Calculated properties

compound  symmetry  functional  result
LaCu9Zn2  I41/amd, no. 141  DFT (r2SCAN)  E_above_hull 23 meV atom⁻¹; atomisation energy per atom 3.61 eV atom⁻¹; DOS(E_F) 0.45 per eV per atom; unrenormalised electronic heat capacity coefficient 12.7 mJ/(mol K²); density ρ 8.33 g/cm³
Sr2Ni2Ge  R-3m, no. 166  r2SCAN+rVV10  E_above_hull 90 meV atom⁻¹; atomisation energy per atom 3.86 eV atom⁻¹; DOS(E_F) 0.66 per eV per atom; unrenormalised electronic heat capacity coefficient 7.75 mJ/(mol K²); density ρ 4.64 g/cm³
Sc5CS4  I4/m, no. 87  DFT (r2SCAN)  E_above_hull 23 meV atom⁻¹; atomisation energy per atom 5.86 eV atom⁻¹; DOS(E_F) 0.44 per eV per atom; unrenormalised electronic heat capacity coefficient 10.3 mJ/(mol K²); density ρ 3.60 g/cm³
Pt2CoAl  I4/mmm  DFT (r2SCAN)  E_above_hull 7 meV atom⁻¹; atomisation energy per atom 5.59 eV atom⁻¹; DOS(E_F) 0.25 per eV per atom; unrenormalised electronic heat capacity coefficient 2.32 mJ/(mol K²); density ρ 14.33 g/cm³; formation energy with SOC -0.649 eV atom⁻¹
CmAs  Fm-3m  r2SCAN+rVV10  E_above_hull 0.0 meV atom⁻¹; atomisation energy per atom 5.22 eV atom⁻¹; DOS(E_F) 0.08 per eV per atom; unrenormalised electronic heat capacity coefficient 0.23 ×10⁻⁴ k_B/K per atom; density ρ 10.37 g/cm³; total magnetization 7 μB per formula unit
La2IrPt3Ga4  P-4m2, no. 115  DFT (r2SCAN)  E_above_hull 0.0 meV atom⁻¹; atomisation energy per atom 5.37 eV atom⁻¹; DOS(E_F) 0.65 per eV per atom; unrenormalised electronic heat capacity coefficient 15.3 mJ/(mol K²); density ρ 11.5 g/cm³; formation energy with SOC -1.016 eV atom⁻¹
NiSbO4  I41md, no. 109  r2SCAN+U  E_above_hull 67 meV atom⁻¹; DOS(E_F) 0.03 per eV per atom; unrenormalised electronic heat capacity coefficient 0.42 mJ/(mol K²); density ρ 6.37 g/cm³; formation energy with SOC -1.349 eV atom⁻¹
YGe  Pnma  DFT (r2SCAN)  E_above_hull 0.0 meV atom⁻¹; atomisation energy per atom 4.97 eV atom⁻¹; DOS(E_F) 0.41 per eV per atom; unrenormalised electronic heat capacity coefficient 1.96 mJ/(mol K²); density ρ 5.91 g/cm³